Within r²SCAN+D4, SbOCl₇ (space group Cm, no. 8) is found to have a conventional cell volume (Z = 2) of 497.2 Å³ and a volume per atom of 27.62 Å³.
α-Bi₂Te₃ was studied in r²SCAN+D4, where its conventional cell volume (hexagonal axes, Z = 3) equals 535.6 Å³ and its volume per atom equals 35.71 Å³.